Calculated properties

compound; symmetry; case; method; remark; result
tetragonal AlGaSb2; I-42d; Si-on-Ga substitution (Si_Ga); r²SCAN+rVV10 with HSE06 band edges; -; "zero phonon line (hole capture at charge -1) 1.08 eV; relaxation energy (hole capture at charge -1) 1.13 eV"
orthorhombic F5GaMg; Immm; -; r²SCAN; -; "electron mass (along a) 0.50 m_e; electron mass (along b) 0.52 m_e; electron mass (along c) 0.57 m_e"
trigonal MoTa2Ti6; P-3; neutral Ta-site vacancy (V_Ta), calculated in a cell of 27 atoms; PBEsol; -; density of states within about 0.4 eV of the Fermi level 1.282 states/eV per atom
Ba4TiSb4; P42/nmc; Nb on Ti's site, in the growth that favours it most; r²SCAN+rVV10 with HSE06 band edges; further charges may be stable; formation energy with Fermi level in mid gap 0.83 eV
tetragonal AgF3OTe; P42/n; -; r²SCAN; -; "shear modulus 12.7 GPa; Young's modulus 34.4 GPa; Poisson ratio 0.36; density 5.77 g/cm³; hydrostatic bulk modulus 39.6 GPa; universal anisotropy index 0.28"
C10H4O2S2; P21/c; -; r²SCAN+rVV10 shifted to the HSE06 gap; -; "refractive index at 589 nm (at 25° from c) 1.95; refractive index at 589 nm (along b) 2.20; refractive index at 589 nm (at 38° from a) 2.53"
SnSeTe; I212121; -; PBEsol; doubtful: it relaxed to a cell whose proportions differ from the given one's by over 8%; "onset of strong absorption (10 per μm) 1.239 eV; reflectance at 589 nm 32.08 %; refractive index at 589 nm 3.011; extinction coefficient at 589 nm 1.282; refractive index at 193 nm 1.325; extinction coefficient at 193 nm 1.818"
Ca3(BO3)As; P63/mmc; -; r²SCAN; -; "nearest neighbours (B–O) 1.37 Å; nearest neighbours (Ca–O) 2.34 Å; nearest neighbours (Ca–As) 3.03 Å"
monoclinic C12H13N5O5; P21; -; r²SCAN+rVV10; -; "mean Bader charge (C) 0.64 e; mean Bader charge (H) 0.40 e; mean Bader charge (O) -1.24 e; mean Bader charge (N) -1.33 e"
PbAl2O4; Ama2; (120) surface, ending in half a plane of O over O and Al; r²SCAN; -; "filled surface states above valence top 1.35 eV; empty surface states below conduction bottom 0.49 eV; tensile surface stress averaged over directions -1.0 N/m"
orthorhombic KLaO7Ta2; Amm2; -; HSE06; -; calculated band gap 3.8 eV
YTaCo4B4; P4/mmm; -; r²SCAN; -; "permittivity at 633 nm (ε1) 2.6; permittivity at 633 nm (ε2) 21"
tetragonal NiRh6Ru; P4/mmm; -; r²SCAN; -; "log moment slope with log volume 3.78; hydrostatic bulk modulus 273 GPa"
rhombohedral LiMgNaSbSe4Tl; R3m; -; DD-r²SCANH with spin-orbit coupling; -; excess of the least direct gap over the band gap by DD-r2SCANH 0.01 eV
cubic CrGeRuV; F-43m; -; r²SCAN; -; "electrons per atom (filled shells, V 3d) 3.8; band centre from the Fermi level (filled shells, V 3d) -2.64 eV; electrons per atom (filled shells, Cr 3d) 5.3; band centre from the Fermi level (filled shells, Cr 3d) -2.21 eV; electrons per atom (filled shells, Ru 4d) 7.5; band centre from the Fermi level (filled shells, Ru 4d) -3.40 eV"
rhombohedral Na3O8RhSc3; R-3m; -; r²SCAN; -; largest spin moment within a sphere 0.58 μB